First-principles data

## Ga4PAs2N (space group Amm2, No. 38)
GGA-PBEsol results
conventional cell volume (Z = 2): 302.0 Å³

## Ca5Sb3F (space group P63/mcm, No. 193)
r²SCAN results
conventional cell volume: 501.7 Å³
number of atoms in the cell: 18
volume per atom: 27.87 Å³